Calculated properties

We ran optB88-vdW on ordered Ba0.8Ca0.2Te [No. 166] and found that its elastic Debye temperature θ_D is 194.2 K.
When ScGe2TaO8 [No. 119] is calculated with DFT (PBEsol), the elastic Debye temperature θ_D is 564.0 K.
When Nb3IrS6 [No. 182] is calculated with r2SCAN meta-GGA, the average Bader charge of Ir is 0.50 e, the average Bader charge of Nb is 1.54 e and the average Bader charge of S is -0.86 e.
When ordered NiSn0.25Si0.75 [No. 35] (in the unit cell of Ni4GeSi3) is calculated with r2SCAN meta-GGA, the density of states within about 0.2 eV of the Fermi energy is 0.264 states/eV per atom.
When In3AlP3Sb [Cm] is calculated with DFT (PBEsol) (remark: doubtful: the gap is so narrow that the bands may be crossed or inverted), the calculated smallest valence-to-conduction band gap at the same k-point is 0.063 eV.
We ran r²SCAN+rVV10 on SnCoNiCuS4 [No. 129] and found that its magnetic moment per atom is 0.00 Bohr magnetons per atom.
We ran BEEF-vdW on PtScMg [No. 63] (ε_biax = -4.5% in the (001) plane) and found that its density of states within about 0.2 eV of the Fermi energy is 0.666 states/eV per atom, its energy difference ΔE with respect to the unstrained lattice is 41.13 meV/atom and its average in-plane stress (tensile positive) is -7.865 GPa.
When PtFeTa2 [No. 123] is calculated with r2SCAN meta-GGA, the volume is 15.3 Å³ per atom.
We ran Boltzmann equation in the hybrid HSE06 on Cu2SrGeS4 [No. 154] and found that its κ_C/(κ_P + κ_C) at room temperature (phonon BTE, HSE06) is 16.01 %, its ratio of maximum to minimum directional lattice thermal conductivity at room temperature from the Boltzmann transport equation with HSE06 is 1.13, its lowest directional lattice thermal conductivity at room temperature from the Boltzmann transport equation with HSE06 is 1.22 W/mK, its phonon ⟨Γ/ω⟩ at room temperature (HSE06, BTE) is 5.01 % and its HSE06 lattice thermal conductivity κ_lat at room temperature, averaged over x, y and z is 1.32 W/mK.
We ran HSE06 hybrid DFT on interstitial C diffusion in TiO2 [No. 136] (rutile, net charge +4) and found that its migration barrier E_m in the [0 0 1] direction is 0.87 eV.
When IrTeBr [P3m1] is calculated with r²SCAN+D3(BJ), the mass per unit volume is 8.652 g/cm^3, the average distance from each atom to its closest neighbor is 2.610 Å, the a-axis lattice constant is 3.796 Å, the lattice parameter c is 6.148 Å and the average Br-site bond length (3 nearest neighbors) is 2.678 Å.
We ran r2SCAN meta-GGA on RuSc2Na2O6 [No. 12] and found that its CBM effective mass is 19.00 m_0.